{"compound": "ScFeSb", "space_group": "P63mc, No. 186", "system": "collinear AFM, moments changing sign from one (11-20) plane to the next", "method": "DFT-r2SCAN", "net magnetic moment μ [Bohr magnetons per atom]": 0.00}
{"compound": "Pd5AgSi", "space_group": "P4/mmm, No. 123", "method": "DFT-HSE06", "wavenumber of the lowest-lying optical phonon at the Brillouin zone centre (negative if imaginary) [cm⁻¹]": 74.60}
{"compound": "CaCoIn4", "space_group": "Pmma, No. 51", "method": "DFT-r2SCAN", "shear modulus μ [GPa]": 37.8, "Young's modulus E [GPa]": 92.9, "Poisson's ratio σ": 0.23, "mass per unit volume [g cm⁻³]": 6.95, "hydrostatic bulk modulus [GPa]": 56.9, "universal anisotropy": 0.21}
{"compound": "Ba2CdThTe5", "space_group": "Cmc21, No. 36", "method": "r2SCAN+rVV10", "convex hull distance ΔE_hull [meV/atom]": 0.0, "atomisation energy per atom [eV atom⁻¹]": 4.29, "mass per unit volume [g cm⁻³]": 6.30, "E_form (SOC) [eV atom⁻¹]": -1.547}
{"compound": "ZrNb2O7", "space_group": "Ima2, No. 46", "method": "r2SCAN+rVV10", "net magnetic moment μ [Bohr magnetons per atom]": 0.00}
{"compound": "orthorhombic BeSiN2", "method": "DFT-r2SCAN", "mh* (Fröhlich model) [m₀]": 2.2, "me* (Fröhlich model) [m₀]": 0.49}
{"compound": "La3Pd2Zn9", "space_group": "Immm, No. 71", "method": "DFT-r2SCAN", "real part ε1 of the complex permittivity for 633 nm light": -8.6, "absorptive part ε2 of the complex permittivity for 633 nm light": 17}
{"compound": "a-In22.4Sn13.1Ga1.9O62.6", "method": "r2SCAN+rVV10", "remark": "a learned potential made the glass", "mass density ρm [g cm⁻³]": 6.635, "elastic modulus [GPa]": 114.658, "average coordination number of the cations": 5.658, "mean nearest-neighbour bond distance [Å]": 2.112, "formation energy E_f [eV atom⁻¹]": -1.785}
{"compound": "F-43m GaN(110) on I-42d SiO2(101)", "lab value": "the interface of GaN with SiO2 (amorphous): conduction band offset = 3.6 eV (in size, film); the interface of SiO2 with GaN (2H): valence band offset = 2 eV (GaN's edge is the higher, (0001) face)", "method": "r2SCAN+rVV10 with HSE06 band edges", "valence band offset of GaN with respect to SiO2 [eV]": 1.98, "conduction band offset of GaN with respect to SiO2 [eV]": -2.84}
{"compound": "a-Si24.3Y8.6Sr2.9O64.3", "method": "r2SCAN+rVV10", "remark": "a learned potential made the glass", "high-frequency relative permittivity (ε∞)": 2.66, "total static dielectric constant": 7.67}
{"compound": "Ba3CuAu2", "space_group": "Pnma, No. 62", "method": "DFT-r2SCAN", "N(EF) [per eV per atom]": 0.70}
{"compound": "BaInAsO", "space_group": "Pmc21, No. 26", "system": "n-type carriers", "method": "r2SCAN with spin–orbit coupling", "remark": "The undoped crystal's own electrons and holes change the coefficient by 10 μV/K or more up to 10¹⁸ per cm³ at 900 K, and the second set's often at heavier doping and lower temperature too. Those values hang on the gap, and on giving electrons and holes the same relaxation time. r2SCAN usually makes a gap too narrow. HSE06 gives these bands a gap of 1.08 eV", "thermopower at 600 K for a doping level of 1e+18 cm⁻³ [μV/K]": -440, "thermopower at 600 K for a doping level of 1e+19 cm⁻³ [μV/K]": -251, "thermopower at 600 K for a doping level of 1e+20 cm⁻³ [μV/K]": -96}
{"compound": "cubic YSe (100)/SiO2 (100) [P41212]", "method": "r2SCAN+rVV10", "smallest cross-interface atomic separation [Å]": 2.06}
{"compound": "Mo2Pt9Zn", "space_group": "P4/mmm, No. 123", "method": "DFT-r2SCAN", "Mo–Pt nearest-neighbor distance [Å]": 2.71, "NN Pt–Pt separation [Å]": 2.77, "Pt–Zn nearest-neighbor distance [Å]": 2.78}
{"compound": "ThCr2Si2", "space_group": "I4/mmm", "method": "r2SCAN with spin–orbit coupling", "orbital contribution to the Cr magnetic moment with spins oriented along the c axis [Bohr magnetons]": -0.027, "local orbital moment on Cr for spin quantisation along the a axis [Bohr magnetons]": -0.031}
{"compound": "ZrCo4Ga", "space_group": "F-43m", "method": "DFT-r2SCAN", "Im ε_inter at ħω = 0.5 eV": 45, "Im ε_inter at ħω = 0.75 eV": 40, "Im ε_inter at ħω = 1 eV": 43, "Im ε_inter at ħω = 1.25 eV": 45, "Im ε_inter at ħω = 1.5 eV": 39, "Im ε_inter at ħω = 2 eV": 32}
{"compound": "Ru3PdGa4", "space_group": "Pmmm, No. 47", "method": "DFT-r2SCAN", "mean interband ε″ (800–2500 nm)": 21}
{"compound": "LaBO3", "space_group": "Pnma, No. 62", "system": "evaluated at temperature T = 300 K", "method": "DFT-r2SCAN", "size of cubic forces relative to harmonic forces in per cent for classical thermal motion": 14, "Γ_4ph as a percentage of Γ_total for heat-carrying phonons": 6, "percentage contribution of tunneling to thermal conductivity": 7}
{"compound": "ScNi6Si4", "space_group": "P-6m2, No. 187", "method": "DFT-r2SCAN", "reflectance at a wavelength of 450 nm [%]": 44, "reflectance at a wavelength of 550 nm [%]": 49, "reflectance at a wavelength of 633 nm [%]": 50, "reflectance at a wavelength of 650 nm [%]": 50}
{"compound": "Sr2CaTe3", "space_group": "Immm", "method": "r2SCAN+rVV10", "RMS atomic displacement (Te, a axis, 298 K) [Å]": 0.104, "r.m.s. amplitude of vibration of tellurium parallel to the b axis at 298 K [Å]": 0.104, "root-mean-square displacement of tellurium along the c axis at 298 K [Å]": 0.103}
{"compound": "C10H20CaN2O8S2", "space_group": "P-1, No. 2", "method": "r2SCAN+rVV10", "B/G": 2.10, "longitudinal wave velocity [km s⁻¹]": 4.65, "transverse elastic wave velocity vt [km s⁻¹]": 2.51, "average acoustic velocity [km s⁻¹]": 2.80, "ΘD [K]": 401, "minimum lattice thermal conductivity [W m⁻¹ K⁻¹]": 1.2}
{"compound": "Y2Rh5AlB2", "space_group": "P4/mbm, No. 127", "method": "DFT-r2SCAN", "EFG tensor eigenvalue Vzz for Y [×10²¹ V/m²]": 10.1, "quadrupole asymmetry parameter for yttrium": 0.45, "EFG tensor eigenvalue Vzz for Al [×10²¹ V/m²]": 1.71, "quadrupole asymmetry parameter for aluminum": 0.00, "magnitude of e²qQ/h at the Al site [MHz]": 6.05, "highest Al NQR frequency [MHz]": 1.81}
{"compound": "BaCu2Ge2O7", "space_group": "Pnma, No. 62", "method": "DFT-r2SCAN", "B/G": 2.17, "longitudinal wave velocity [km s⁻¹]": 5.07, "transverse elastic wave velocity vt [km s⁻¹]": 2.71, "average acoustic velocity [km s⁻¹]": 3.03, "ΘD [K]": 375, "minimum lattice thermal conductivity [W m⁻¹ K⁻¹]": 1.0}
{"compound": "WCo2B4", "space_group": "Immm, No. 71", "method": "DFT-r2SCAN", "N(EF) [per eV per atom]": 0.22}